{"compound": "59ZnO–21SiO2–20WO3 glass (mol%)", "method": "r²SCAN+rVV10", "remark": "a learned potential made the glass", "harmonic cV at 100 K [J g⁻¹ K⁻¹]": 0.207, "harmonic cV at 150 K [J g⁻¹ K⁻¹]": 0.291, "harmonic cV at 200 K [J g⁻¹ K⁻¹]": 0.355, "harmonic cV at 250 K [J g⁻¹ K⁻¹]": 0.404, "harmonic cV at 300 K [J g⁻¹ K⁻¹]": 0.442, "harmonic cV at 400 K [J g⁻¹ K⁻¹]": 0.495}
{"compound": "Ru2Ge3", "space_group": "Pbcn", "method": "r²SCAN", "bulk modulus [GPa]": 185}